DFT results

- half-Heusler ScPdSb, (100)-oriented surface: r²SCAN surface energy per unit area 1.26 J/m^2